Calculated properties

| crystal | space group | theory | result |
|---|---|---|---|
| CdZnTe2 | I-42d | r2SCAN and r2SCAN+rVV10 | highest infrared-active longitudinal optical mode frequency 197 1/cm |
| monoclinic BaP3 | C2/m, #12 | the RPA on formation and cohesion (on r2SCAN's orbitals) | RPA atomization energy per atom 3.77 eV per atom; compound formation energy from RPA total energies -0.81 eV per atom |